Computed values

Task: estimate the r2SCAN+U result for trigonal Cs2PuF6 [P-3m1, no. 164].
Answer: m(Pu) 3.51 Bohr magnetons

Task: estimate the r²SCAN result for a film of V3Ir on SiGe(100).
Answer: interface energy 0.85 J/m²

Q: What does r2SCAN+U+rVV10 give for trigonal CsLiFe2I8 [P-3, no. 147]?
A: The hull distance is 42 meV/atom, the theoretical density is 4.53 g/cm3 and the formation energy with SOC is -0.710 eV per atom.

Q: What does r2SCAN+rVV10 give for VRh3(111) (Pm-3m) on MnTiO3(0001) (R-3) (remark: this method failed a lab check: work of separation)?
A: The interface separation energy is 1.71 J/m².

Q: What does HSE give for monoclinic LaGaSe2 [P2_1, no. 4] (+3% biaxial (001) strain at constant perpendicular cell length) (remark: without LO-TO splitting)?
A: The highest Γ-point phonon frequency is 220 cm-1.

Q: What does r2SCAN+U give for monoclinic KMo3O6(PO4)2 [P2_1/m, no. 11]?
A: The K-site Vzz is 1.33 ×10²¹ V/m², the potassium electric field gradient (EFG) asymmetry parameter is 0.75, the magnitude of the K quadrupole coupling constant is 1.94 MHz and the position of the highest-frequency peak in the potassium NQR spectrum is 1.06 MHz.

Q: What does r2SCAN+SOC give for cubic AgSn2 [Fm-3m, no. 225] (+1.6% biaxial (111) strain at constant perpendicular cell length)?
A: The calculated energy gap is 0.00 eV.

Task: estimate the rev-vdW-DF2 result for Fe2Co3Ge [P-3m1] (-3% uniaxial strain along [0001], other dimensions held).
Answer: calculated energy gap 0.00 eV

Task: estimate the HSE result for tetragonal Fr4Na4Te3Se [I4mm, no. 107].
Answer: calculated direct gap Eg,dir 2.488 eV

Q: What does r²SCAN give for tetragonal Mg5NiAg [P4/mmm, no. 123]?
A: The bare conduction-electron plasma energy Ep is 6.95 eV, the lowest principal unscreened plasma frequency is 6.85 eV, the lowest-energy plasmon is 10.77 eV, the negative of the ratio of the real to the imaginary part of the permittivity at 633 nm is 0.88, the αs (opaque sample) is 22 % and the daylight transmission at 10 nm thickness is 23 %.

Task: estimate the r²SCAN result for tetragonal In2Ga5As7 [I-4m2, no. 119].
Answer: wavenumber of the lowest-lying optical phonon at the Brillouin zone centre (negative if imaginary) 42.31 cm-1, directionally averaged lattice thermal conductivity κL at room temperature 18.22 W/m·K, in-plane (⊥ c) lattice thermal conductivity at room temperature 21.51 W/m·K and direction-averaged lattice contribution to the thermal conductivity at room temperature with every element isotopically pure 18.41 W/m·K

Q: What does r²SCAN give for monoclinic Ba8NiIn2 [C2/m, no. 12]?
A: The hull distance is 80 meV/atom, the E_coh per atom is 2.52 eV per atom and the theoretical density is 4.11 g/cm3.

Q: What does r2SCAN+rVV10 give for MgSnGeBr6 [P42nm]?
A: The number of electrons in occupied 4p states per Br atom is 5.5 and the VBM-referenced center of mass of the occupied Br 4p partial DOS is -2.61 eV.

Task: estimate the r²SCAN result for tetragonal Nb14MoGa [P4/mmm, no. 123].
Answer: absorptive part ε2 of the interband dielectric function averaged from 800 to 2500 nm 58

Q: What does LDA give for tetragonal LiCd2AlSe4 [I-4, no. 82]?
A: The ΔEf is -0.81 eV per atom.

Task: estimate the r²SCAN result for cubic CuZnCr4Se8 [F-43m, no. 216] (at T = 300 K).
Answer: median mean free path of heat carriers 85 nm, thermal-conductivity-weighted median phonon group velocity 2.3 km s⁻¹ and median lifetime of the phonons responsible for heat conduction 34 ps